Computed values

Crystal & Symmetry & System & Theory & Remark & Result \\
\hline
SrZn2(AsO4)2 & P21/c & Sr on Zn's site, site 4e at 0.43 0.07 0.72 & r2SCAN with HSE06 band edges & further charges may be stable & PL band width W(300 K) for electron capture by the +1 state 0.73 eV \\
Sr2GaNbO6 & I4/m & O vacancy, site 4e at 0 0 0.25 & r2SCAN with HSE06 band edges & further charges may be stable & 300 K emission peak width (FWHM) for capture of a VBM hole by the 0 charge state 0.75 eV \\
In2Ge2O7 & Fd-3m, #227 & Mg-on-In substitution (Mg_In) & r2SCAN with HSE06 band edges & further charges may be stable & PL band width W(300 K) for electron capture by the 0 state 0.64 eV \\
monoclinic ZnWO4 & - & O vacancy (V_O), 4g site at (0.28, 0.39, 0.06) & r2SCAN with HSE06 band edges & further charges may be stable & 300 K emission peak width (FWHM) for capture of a VBM hole by the +1 charge state 0.68 eV \\
defect chalcopyrite ZnGa2Se4 & I-4, #82 & Mg-on-Ga substitution (Mg_Ga), 2c (0, 0.5, 0.25) & r2SCAN with HSE06 band edges & further charges may be stable & PL band width W(300 K) for electron capture by the 0 state 0.40 eV \\
cristobalite-type BAsO4 & I-4, #82 & Si-on-As substitution (Si_As) & r2SCAN with HSE06 band edges & further charges may be stable & PL band width W(300 K) for electron capture by the 0 state 0.92 eV \\
ordered Cd0.5Zn0.5Te & R3m, #160 & Te on the Zn site (Te_Zn) & r2SCAN+rVV10 with HSE06 band edges & - & 300 K emission peak width (FWHM) for capture of a VBM hole by the -1 charge state 0.43 eV \\
zinc-blende ZnS & F-43m, #216 & Cu-on-Zn substitution (Cu_Zn) & r2SCAN with HSE06 band edges & further charges may be stable & PL band width W(300 K) for electron capture by the 0 state 0.28 eV \\
LiPrO2 & P21/c, #14 & O vacancy (V_O), Wyckoff position 4e at (0.07, 0.63, 0.8) & r2SCAN with HSE06 band edges & - & 300 K emission peak width (FWHM) for capture of a VBM hole by the +1 charge state 0.58 eV \\
Ba3P2Se8 & P21/c, #14 & As-on-Se substitution (As_Se), Wyckoff position 4e at (0.12, 0.55, 0.15) & r2SCAN+rVV10 with HSE06 band edges & - & PL band width W(300 K) for electron capture by the 0 state 0.36 eV \\
tetragonal Zn2TiO4 & - & Pr-on-Zn substitution (Pr_Zn), 4c (0.25, 0.25, 0.62) & r2SCAN with HSE06 band edges & further charges may be stable & 300 K emission peak width (FWHM) for capture of a VBM hole by the 0 charge state 0.58 eV \\
ZnAlPSe & R3m, #160 & Zn vacancy (V_Zn) & r2SCAN with HSE06 band edges & further charges may be stable & PL band width W(300 K) for electron capture by the -1 state 0.39 eV \\
rock-salt CaS & Fm-3m, #225 & S vacancy (V_S) & r2SCAN with HSE06 band edges & further charges may be stable & PL band width W(300 K) for electron capture by the +2 state 0.41 eV \\
4H-SiC & P63mc & Ta on Si's site, site 2a at 0 0 0 & HSE06 hybrid DFT & further charges may be stable & 300 K emission peak width (FWHM) for capture of a VBM hole by the 0 charge state 0.44 eV \\
zircon-type ScVO4 & - & vanadium self-interstitial & HSE06 hybrid DFT & further charges may be stable & 300 K emission peak width (FWHM) for capture of a VBM hole by the +2 charge state 0.59 eV \\
ZnTi(BO3)2 & P21/c, #14 & Si-on-B substitution (Si_B) & r2SCAN with HSE06 band edges & further charges may be stable & 300 K emission peak width (FWHM) for capture of a VBM hole by the 0 charge state 0.69 eV \\
orthorhombic SiSe2 & - & Br-on-Se substitution (Br_Se) & DD-RSH-CAM & - & 300 K emission peak width (FWHM) for capture of a VBM hole by the 0 charge state 0.58 eV \\
Mg2Ge3O8 & C2/m, #12 & Fe-on-Mg substitution (Fe_Mg) & r2SCAN with HSE06 band edges & - & 300 K emission peak width (FWHM) for capture of a VBM hole by the 0 charge state 0.64 eV \\
BaGeSi3O9 & P-6c2, #188 & Al-on-Ge substitution (Al_Ge) & r2SCAN with HSE06 band edges & further charges may be stable & PL band width W(300 K) for electron capture by the 0 state 0.80 eV \\
Mg2(BO3)F & Pnma, #62 & Be-on-B substitution (Be_B) & r2SCAN with HSE06 band edges & - & PL band width W(300 K) for electron capture by the 0 state 0.81 eV \\
SrY2Si3O10 & P-1 & Zr on Y's site, site 2i at 0.34 0.24 0.69 & r2SCAN with HSE06 band edges & - & 300 K emission peak width (FWHM) for capture of a VBM hole by the 0 charge state 0.75 eV \\
ThOSe & P4/nmm, #129 & N-on-Se substitution (N_Se) & r2SCAN with HSE06 band edges & - & PL band width W(300 K) for electron capture by the 0 state 0.48 eV \\
ordered CdTe0.25Se0.75 & Pmm2, #25 & Cd vacancy (V_Cd), Wyckoff position 1a (0, 0, 0) & r2SCAN+rVV10 with HSE06 band edges & further charges may be stable & PL band width W(300 K) for electron capture by the -1 state 0.24 eV \\
BaMgO2 & Cmcm, #63 & N-on-O substitution (N_O), 4c (0, 0.69, 0.25) & r2SCAN with HSE06 band edges & - & 300 K emission peak width (FWHM) for capture of a VBM hole by the -1 charge state 0.56 eV \\